Calculated properties

GW (G0W0 from r2SCAN) run on BaSr3Zr4O12 (barium strontium zirconium oxide) in Pm, #6 finished: quasiparticle weight at valence top = 0.76, quasiparticle weight at conduction bottom = 0.82, calculated band gap with spin-orbit coupling = 5.70 eV
GW (G0W0 from HSE06) run on Cu2CdGeTeSe3 in Cm finished: quasiparticle weight at valence top = 0.74, quasiparticle weight at conduction bottom = 0.78
GW (G0W0 from r2SCAN) run on intermetallic Zr2Pd2InBi in I-42d, #122 finished: quasiparticle weight at valence top = 0.75, quasiparticle weight at conduction bottom = 0.75
GW (G0W0 from r2SCAN) run on marcasite LiO2 in Pnnm finished: quasiparticle weight at valence top = 0.64, quasiparticle weight at conduction bottom = 0.62
GW (G0W0 from HSE06) run on Cd2OSe in I-42d, #122 finished: quasiparticle weight at valence top = 0.75, quasiparticle weight at conduction bottom = 0.80, calculated band gap with spin-orbit coupling = 1.24 eV, calculated least direct gap with spin-orbit coupling = 1.24 eV
GW (G0W0 from r2SCAN) run on Cu2ZnSiTe2Se2 in C2, #5 finished: quasiparticle weight at valence top = 0.72, quasiparticle weight at conduction bottom = 0.77
GW (G0W0 from r2SCAN) run on Ba4Zr3TiO12 in P4/mmm finished: quasiparticle weight at valence top = 0.73, quasiparticle weight at conduction bottom = 0.74, calculated band gap with spin-orbit coupling = 3.56 eV
GW (G0W0 from r2SCAN) run on monoclinic copper germanium sulfide finished: quasiparticle weight at valence top = 0.68, quasiparticle weight at conduction bottom = 0.73